Compound & Symmetry & Theory & Result & experiment \\
\hline
Sr2CaAl2Sb4 & C2/m & r2SCAN+rVV10 & shear modulus 20.9 GPa; Young's modulus 53.2 GPa; Poisson ratio 0.27; density 4.63 g/cm³; hydrostatic bulk modulus 38.9 GPa; universal anisotropy index 0.25 & - \\
Sr$_{16}$V$_{12}$O$_{39}$ & P1, #1 & r2SCAN+U & shear modulus 88.7 GPa; Young's modulus 222 GPa; Poisson ratio 0.25; density 5.24 g/cm³; hydrostatic bulk modulus 147 GPa; universal anisotropy index 0.03 & - \\
MgPd2Ga & Fm-3m & DFT-r2SCAN & shear modulus 35 GPa; Young's modulus 97 GPa & - \\
PtBe$_{12}$ & I4/mmm, #139 & DFT-r2SCAN & shear modulus 86.8 GPa; Young's modulus 215 GPa; Poisson ratio 0.24; density 4.61 g/cm³; hydrostatic bulk modulus 138 GPa; universal anisotropy index 2.0 & density = 4.521 g/cm³ (X-ray density) \\
BaIrP & P213 & DFT-r2SCAN & shear modulus 36.2 GPa; Young's modulus 97.2 GPa; Poisson ratio 0.34; density 8.71 g/cm³; hydrostatic bulk modulus 101 GPa; universal anisotropy index 0.24 & - \\
Ti2CuSi4 & Cmcm & DFT-r2SCAN & shear modulus 109 GPa; Young's modulus 260 GPa; Poisson ratio 0.19; density 4.65 g/cm³; hydrostatic bulk modulus 137 GPa; universal anisotropy index 0.28 & - \\
RhAsS & P2$_1$3, #198 & DFT-r2SCAN & shear modulus 102 GPa; Young's modulus 252 GPa; Poisson ratio 0.23; density 7.12 g/cm³; hydrostatic bulk modulus 155 GPa; universal anisotropy index 0.30 & RhAsS (pyrite-type derivative): density = 7.22 g/cm³ (298 K, X-ray density) \\
CaPd$_4$P$_3$ & P4/mmm, #123 & DFT-r2SCAN & shear modulus 46.4 GPa; Young's modulus 125 GPa; Poisson ratio 0.35; density 7.18 g/cm³; hydrostatic bulk modulus 135 GPa; universal anisotropy index 0.11 & - \\
Ti$_2$Te & C2/m, #12 & DFT-r2SCAN & shear modulus 44.1 GPa; Young's modulus 109 GPa; Poisson ratio 0.24; density 5.97 g/cm³; hydrostatic bulk modulus 69.5 GPa; universal anisotropy index 0.61 & - \\
Hf$_5$Zn$_4$In & P4/mmm, #123 & DFT-r2SCAN & shear modulus 44.2 GPa; Young's modulus 118 GPa; Poisson ratio 0.34; density 11.5 g/cm³; hydrostatic bulk modulus 120 GPa; universal anisotropy index 3.6 & - \\
BaMg6Sn2 & P4/mmm & DFT-r2SCAN & shear modulus 25.6 GPa; Young's modulus 63.3 GPa; Poisson ratio 0.23; density 3.61 g/cm³; hydrostatic bulk modulus 39.7 GPa; universal anisotropy index 0.60 & - \\
Ca$_9$Pd & P$\bar{3}$1m, #162 & DFT-r2SCAN & shear modulus 10 GPa; Young's modulus 26 GPa & - \\